First-principles data

CuIn2PSe2 (I-4m2), at 8 GPa by PET-OMAD-S (machine-learned potential) → lowest optical phonon at the zone centre (negative if imaginary) 28.98 cm⁻¹
intermetallic CaAg4ZnGa2 (R-3m) by PET-OMAD-S (machine-learned potential) → lowest optical phonon at the zone centre (negative if imaginary) 39.74 cm⁻¹
silver tin cadmium chloride Ag2SnCdCl6 (R3) by hybrid DFT (HSE06) → lowest optical phonon at the zone centre (negative if imaginary) 30.08 cm⁻¹
intermetallic CoRhNiAg (Cmm2) by PET-OMat-S (machine-learned potential) → lowest optical phonon at the zone centre (negative if imaginary) -127.1 cm⁻¹
scandium titanium phosphide ScTiP2 (R-3m), external pressure of 15 GPa by DFT (PBEsol) → lowest optical phonon at the zone centre (negative if imaginary) 252.5 cm⁻¹
intermetallic Mn2RuAl3 (P4/mmm) by MACE-MPA-0 (machine-learned potential) → lowest optical phonon at the zone centre (negative if imaginary) 121.1 cm⁻¹
magnesium zirconium nitride MgZr3N (Pmmm), external pressure of 4 GPa by DFT (r2SCAN) → lowest optical phonon at the zone centre (negative if imaginary) 135.7 cm⁻¹
strontium oxide SrO2 (Immm) by DFT (r2SCAN) → lowest optical phonon at the zone centre (negative if imaginary) 187.0 cm⁻¹
thallium telluride Tl2Te (P-3m1) by hybrid DFT (HSE06) → lowest optical phonon at the zone centre (negative if imaginary) 48.45 cm⁻¹
GeTiO4 (Cc) by hybrid DFT (HSE06) → lowest optical phonon at the zone centre (negative if imaginary) 12.39 cm⁻¹
ScAgGa (P-6m2), -0.75% uniaxial strain along [1-100] by DFT-LDA → lowest optical phonon at the zone centre (negative if imaginary) 92.11 cm⁻¹
intermetallic Fe3Cu (I4/mmm) by MACE-MPA-0 (machine-learned potential) → lowest optical phonon at the zone centre (negative if imaginary) 136.7 cm⁻¹
AlGaNSb (P-4m2) by DFT (r2SCAN) → lowest optical phonon at the zone centre (negative if imaginary) -64.90 cm⁻¹
ordered Ga0.2Al0.8Sb (I-4m2) by DFT (PBEsol) → lowest optical phonon at the zone centre (negative if imaginary) 46.76 cm⁻¹
intermetallic Mn2Al (I4/mcm) by DFT (PBEsol) (remark: not the ground state; doubtful) → lowest optical phonon at the zone centre (negative if imaginary) 140.5 cm⁻¹
ordered Mg0.25Zn0.75Te (P-43m), (110) in-plane biaxial strain of -3% by DFT (r2SCAN) → lowest optical phonon at the zone centre (negative if imaginary) 51.31 cm⁻¹, mean electronic relative permittivity 7.062, long-wavelength refractive index (mean over directions) 2.657